Within r²SCAN, calcium nickel molybdenum oxide (Ca₂NiMoO₆) (P2₁/c, No. 14) is found to have a net magnetic moment of 0.00 μB per formula unit.
Within r²SCAN, ZrNi3Ge2 (C2/m) (remark: the magnetic order is undecided) is found to have a magnetic moment per formula unit of 0.00 μB.
Within PBE, intermetallic MnFeNi₂ (I4̄m2, No. 119) (remark: another spin order may be lower) is found to have a magnetic moment of 7.35 μB/formula unit.
tungsten beryllium carbide (W₂Be₂C₃) (R3̄m, No. 166) was studied in r²SCAN, where its net magnetic moment equals 0.00 μB per formula unit.
MgCo3O4 (P2/m) was studied in PBEsol, where its magnetic moment per formula unit equals 0.00 μB.
Within r²SCAN, TaPtGa (F-43m) is found to have a net moment of 0.00 μB/formula unit.
GeMoO₄ (P2/c, No. 13) was studied in r²SCAN+U, where its total magnetic moment equals 0.00 μB per formula unit.
MgNi₂O₅B (P2/m, No. 10) was studied in r²SCAN (remark: the magnetic order is undecided), where its total spin moment equals 1.00 μB per formula unit.
manganese niobium iodide (MnNbI₄) (P2/m, No. 10) was studied in r²SCAN+U+rVV10, where its magnetic moment per formula unit equals 0.00 μB.
LaP₃N₆ (Pbca, No. 61) was studied in r²SCAN, where its magnetic moment per formula unit equals 0.00 μB.
Within r²SCAN, silver aluminum carbide (Ag₂Al₃C) (P3̄m1, No. 164) is found to have a net magnetic moment of 0.00 μB/formula unit.
Within HSEsol, orthorhombic lanthanum orthoferrite (Pnma, No. 62) (remark: in its own antiferromagnetic order) is found to have a M_tot of 0.00 μB per formula unit.
Within r²SCAN, VNiB (Pnma) is found to have a net magnetic moment of 0.00 μB per formula unit.
Within optB86b-vdW, TiAg2 (P6/mmm) is found to have a total spin moment of 0.00 μB/formula unit.
Y3Ni6Ge2 (Im-3m) was studied in r²SCAN, where its total magnetic moment equals 0.00 μB/formula unit.
lithium platinum silicide (Li₂PtSi₃) (P6₃/mmc, No. 194) was studied in r²SCAN, where its magnetic moment per formula unit equals 0.00 μB.